r2SCAN gives intermetallic Ir2CoGa (Fm-3m) a log moment slope with log volume of 0.70 and a hydrostatic bulk modulus of 256 GPa.
r2SCAN+rVV10 gives C10H4O2S4 (P-1) an electron mass (at 17° from [110]) of 2.5 m_e, an electron mass (at 16° from c) of 3.7 m_e and an electron mass (at 15° from [1−10]) of 5.0 m_e.
r2SCAN+rVV10 gives a (10-1) slab of BiSnBS4 (P2_1) (outermost layer SnS, subsurface 2 S) a calculated gap at face of 1.66 eV.
WC predicts that a neutral vacancy on the selenium sublattice (V_Se) (site 4 of 6) in ordered Mg0.375Cd0.625Se (Pm) (32-atom host supercell, chemical potentials taken from the elemental phases) (remark: doubtful: it includes the strain energy of another functional's geometry) has a formation energy of 3.19 eV.
HSE06+D3(BJ) gives a sheet of NbTeI3 (P2/c) (1 layer) a calculated smallest direct gap of 1.498 eV.
r2SCAN+rVV10 gives TmIn3(111) on LaMg2(111) a work of separation of 1.84 J/m², a shortest distance across of 3.03 Å and a contact potential of 1.06 eV.
r2SCAN gives scandium palladium silicide (Sc6PdSi2) (P-62m) a colour CIELAB (L*) of 72, a colour CIELAB (a*) of -3, a colour CIELAB (b*) of -1 and a colour CIELAB (C*) of 3.
vdW-DF3-opt2 predicts that Cs3Bi2I6Cl3 (P-3m1) has a volume of 41.3 Å³/atom.
r2SCAN gives BiMgO3 (R3) (remark: signs depend on the cell's orientation) a second-harmonic coefficient (d11) of 10.3 pm/V, a second-harmonic coefficient (d33) of 10.2 pm/V, a second-harmonic coefficient (d31) of -7.03 pm/V and a second-harmonic coefficient (d22) of 1.23 pm/V.
r2SCAN+rVV10 predicts that PtTeSe4 (C2/m) has a formation energy of -0.16 eV/atom.
r2SCAN+rVV10 predicts that Tl2USb2S6 (P-1) has an electron density of states mass of 11 m_e, an effective density of conduction states at 300 K of 9.4e+20 per cm³, a distance to the next conduction band of its spin of 0.10 eV, a hole mass of 23 m_e, a hole density of states mass of 13 m_e and an effective density of valence states at 300 K of 1.1e+21 per cm³.
a fit to the RPA's screening (on r2SCAN's bands) predicts that Lu2(CN2)3 (R-3c) has an inverse range of the screening of 1.28 Å⁻¹.
r2SCAN predicts that Ra2LuPoO6 (Fm-3m) has an absorption of a small sphere in water (400 to 700 nm) of 7.6 μm²/μm³ and an absorption of a small sphere in water (700 to 1350 nm) of 2.8 μm²/μm³.
r2SCAN shifted to the HSE06 gap gives ordered Ba1.5Sr0.5TcN3 (P-3m1) a refractive index at 589 nm (across c) of 2.53 and a refractive index at 589 nm (along c) of 2.39.
PBEsol predicts that Cu2ZnSiSSe3 (Cm) (-0.8% isotropic strain within the (001) plane) has a lowest optical phonon at the zone centre (negative if imaginary) of 64.49 cm⁻¹.
r2SCAN gives CuZr4Se4S4 (F-43m) a formation energy of -1.55 eV/atom.
r2SCAN predicts that PbReO4Cl (Pmn2_1) has an isochoric specific heat at 298 K of 0.281 J/(g K).
r2SCAN gives tungsten nickel phosphide (W3NiP4) (Pm) a formation energy of -0.36 eV/atom.
r2SCAN+rVV10 shifted to the HSE06 gap predicts that C26H28Cl2CuN4Se4 (P-1) has a refractive index at 589 nm (at 18° from b) of 1.76, a refractive index at 589 nm (at 47° from a) of 1.88 and a refractive index at 589 nm (at 31° from c) of 1.96.
PET-MAD-S 1.6 (machine-learned potential) gives intermetallic BaInGa3 (I-4m2) a volume of 24.2 Å³/atom.
r2SCAN+U gives Zn2Cr3O8 (P63mc) a rms displacement along one axis at 0 K (Zn) of 0.041 Å, a rms displacement along one axis at 0 K (Cr) of 0.037 Å and a rms displacement along one axis at 0 K (O) of 0.052 Å.
vdW-DF3-opt1 predicts that a (101) slab of barium lanthanum oxide (BaLa2O2) (I4/mmm) (slab thickness = 4.1 Å) (remark: doubtful: it includes the strain energy of another functional's geometry) has a surface energy of 0.58 J/m2.
r2SCAN+rVV10 with HSE06 band edges gives boron substituting for silicon (B_Si) in orthorhombic SiSe2 (growth conditions giving the lowest defect formation energy) a formation energy with Fermi level at valence band top (charge +1) of 1.64 eV, a formation energy with Fermi level at valence band top (charge 0) of 1.03 eV and a formation energy with Fermi level at valence band top (charge -1) of 1.93 eV.
HSE06 + SOC predicts that mobile electrons in C7H2Ag2O6 (C2/c) (remark: The electrons are so heavy that they may hop rather than move in bands, which the calculation assumes) has a Seebeck coefficient at 300 K (doping 1e+18 per cm³) of -777 μV/K, a Seebeck coefficient at 300 K (doping 1e+19 per cm³) of -578 μV/K, a Seebeck coefficient at 300 K (doping 1e+20 per cm³) of -380 μV/K and a Seebeck coefficient at 300 K (doping 1e+21 per cm³) of -182 μV/K.